Simulation summary

With ab initio molecular dynamics (r²SCAN, at a learned potential's melting point), we obtain for LaGe (space group Cmcm, No. 63) an enthalpy of fusion from ab initio molecular dynamics of 38.6 kJ/mol, a volume expansion on melting ΔV/V$_s$ of 6.4 %, a V$_{solid}$ at the calculated melting point T$_m$ (ab initio MD) of 29.21 Å^3/atom, a melt density from ab initio molecular dynamics at the calculated melting temperature of 5.65 g/cm^3, a mean self-diffusion coefficient D of the liquid at the calculated melting temperature from ab initio molecular dynamics of 1.3 10⁻⁵ cm²/s and a N(E$_F$) of the liquid at the calculated T$_m$ (AIMD) of 0.65 per eV and atom.